Calculated properties

formula	space group	functional	conventional cell volume [Å³]	number of formula units Z
HgMg₃S₃Te	Pmm2	r2SCAN+SOC	205.2	1